Q: What does HSE06 give for K1 Sb1 Zn1 (P6$_{3}$/mmc)?
A: The theoretical lowest direct bandgap is 1.33 eV.

Task: estimate the r2SCAN+rVV10 result for Ge4 Sn1 Te5 (P2$_{1}$/m).
Answer: theoretical lowest direct bandgap 0.07 eV

Q: What does HSE06 give for Tl4BaSCl4 (I4/m)?
A: The theoretical lowest direct bandgap is 3.31 eV.

Task: estimate the r²SCAN result for Be1 Mg2 O6 Te1 (Pnma).
Answer: theoretical lowest direct bandgap 3.54 eV

Q: What does r²SCAN give for Rb2SiF6 (P-3m1)?
A: The theoretical lowest direct bandgap is 8.37 eV.

Q: What does HSE06 give for Nb1 O4 Tl3 (Imm2)?
A: The theoretical lowest direct bandgap is 3.95 eV, the D$_{calc}$ is 7.08 g/cc and the decomposition energy ΔE$_{d}$ (compound minus competing phases) is -28 meV/atom.

Task: estimate the r²SCAN result for Cd1 Cr1 O7 S1 (P2$_{1}$).
Answer: theoretical lowest direct bandgap 2.57 eV

Q: What does HSE06 give for C2 Cd1 Hg1 O6 (P2)?
A: The theoretical lowest direct bandgap is 4.11 eV.

Task: estimate the HSE06 result for CsSr2ReO6 (P4/n).
Answer: theoretical lowest direct bandgap 3.12 eV

Q: What does HSE06 give for KAsO2 (Ama2)?
A: The theoretical lowest direct bandgap is 5.32 eV, the D$_{calc}$ is 3.31 g/cc and the decomposition energy ΔE$_{d}$ (compound minus competing phases) is 62 meV/atom.

Task: estimate the HSE06 result for Cs1 Pd2 Se3 (R$\bar{3}$m).
Answer: theoretical lowest direct bandgap 1.35 eV

Task: estimate the r²SCAN result for potassium hexabromoosmate(IV) (K$_{2}$OsBr$_{6}$) (C2/m).
Answer: theoretical lowest direct bandgap 0.28 eV